{"formula": "Sr2Pt3Ga4Al", "sg": "P-4m2", "xc": "r²SCAN", "convex hull distance ΔE_hull [meV atom⁻¹]": 64, "cohesive energy of the solid [eV/atom]": 4.39, "N(E_F) [per eV per atom]": 0.46, "bare Sommerfeld coefficient [mJ/(mol K²)]": 10.7, "crystallographic density D_x [g cm⁻³]": 8.89, "formation energy with SOC [eV/atom]": -0.811}
{"formula": "Ca2Ag3ZnGa4", "sg": "P-4m2", "xc": "r²SCAN", "convex hull distance ΔE_hull [meV atom⁻¹]": 73, "cohesive energy of the solid [eV/atom]": 2.86, "N(E_F) [per eV per atom]": 0.42, "bare Sommerfeld coefficient [mJ/(mol K²)]": 9.9, "crystallographic density D_x [g cm⁻³]": 6.16}